First-principles data

r2SCAN meta-GGA predicts that Ta2V3Ga in P63/mmc has an electron group velocity at the Fermi surface of 2.53 10⁵ m/s.

r2SCAN meta-GGA predicts that hexagonal Zr5ZnSb3 in P6_3/mcm has an electron group velocity at the Fermi surface of 3.40 10⁵ m/s.